Simulation summary

1. Cu1 F6 Rb1 in R-3, rhombohedral: r2SCAN volume of the unit cell (hexagonal axes) 346.3 Å³, number of formula units Z 3
2. Cd3HgTe4 in Amm2: Stillinger-Weber (force field) cell volume V (16 atoms) 587.0 Å³, volume per atom 36.69 Å³
3. Ni2 Pd1 Pt1 Sn4 in P4mm, tetragonal: PBEsol conventional cell volume (8 atoms) 141.0 Å³, volume per atom 17.63 Å³
4. Be1 Te1 Zr1 in Cmcm, orthorhombic: r2SCAN unit-cell volume 254.0 Å³, number of atoms in the cell 12, volume per atom 21.17 Å³
5. Al1 Mg1 Sc1 Y1 in F-43m, cubic: PBEsol conventional cell volume 354.8 Å³, number of atoms in the cell 16, volume per atom 22.18 Å³
6. Ag1 Sc1 Sn1 in F-43m, cubic: PBEsol volume of the conventional unit cell 265.2 Å³, number of atoms in the cell 12
7. Cd4 S5 Zn1 in R3m, rhombohedral: r2SCAN volume of the conventional unit cell (hexagonal axes) 725.4 Å³, number of formula units Z 3
8. C2 Nb1 V2 in R-3m, rhombohedral: HSE06 unit cell volume (hexagonal axes, 15 atoms) 163.1 Å³, volume per atom 10.87 Å³
9. Ho2TcAl in Fm-3m: r2SCAN volume of the conventional unit cell 339.7 Å³, number of atoms in the cell 16
10. La1 O6 V2 Y1 in P4/mmm, tetragonal: MACE-MPA-0 (machine-learned potential) (remark: not the ground state) cell volume V 121.3 Å³, number of atoms in the cell 10
11. α-B in R-3m: r2SCAN unit cell volume (hexagonal axes) 260.1 Å³, number of atoms in the cell 36, volume per atom 7.224 Å³
12. La5InAl5 in P-6m2: r2SCAN unit-cell volume (Z = 1) 292.7 Å³
13. Cu1 Ni2 Pb1 in Fm-3m, cubic: PET-OMat-S (machine-learned potential) unit cell volume (16 atoms) 226.4 Å³
14. barium hexafluorophosphate (Ba(PF6)2) in P-4m2, tetragonal: r²SCAN+rVV10 unit-cell volume (Z = 1) 220.8 Å³, volume per atom 14.72 Å³
15. SiPOF5 in P21/m: r²SCAN+rVV10 unit cell volume 249.6 Å³, number of atoms in the cell 16
16. rock-salt hafnium mononitride in Fm-3m, cubic: r2SCAN cell volume (8 atoms) 92.95 Å³
17. Cd3 Nd3 V4 in I-4, tetragonal: PBE unit-cell volume (Z = 4) 928.0 Å³
18. Y4Cu5Zn3 in Pm: r2SCAN unit cell volume (12 atoms) 219.5 Å³
19. Sn2 Tm1 Zn1 in P4/nmm, tetragonal: PBEsol volume of the unit cell (Z = 2) 178.3 Å³
20. LuCo2Al2 in P-3m1: r2SCAN unit cell volume 81.45 Å³, number of formula units Z 1
21. TaMoO4 in I41md: r²SCAN+U unit cell volume (Z = 4) 288.5 Å³
22. orthorhombic lanthanum orthoferrite in Pnma, orthorhombic: r2SCAN unit cell volume 242.8 Å³, number of formula units Z 4
23. I4 O11 Rb2 in P1, triclinic: HSE06 unit cell volume 328.3 Å³, number of formula units Z 1
24. Ca7(CN2)3F8 in R-3m: r²SCANh unit cell volume (hexagonal axes, 72 atoms) 1009 Å³